First-principles data

Compound	Space group	Theory	Refractive index at long wavelengths	Electronic permittivity	Refractive index at 589 nm	Birefringence at long wavelengths	Birefringence at 589 nm	Onset of direct absorption at 1 per μm [eV]
hexagonal La5Si3O13	P6_3/m, no. 176	r2SCAN shifted to the HSE06 gap	2.42	5.84	1.62	0.051	0.009	0.85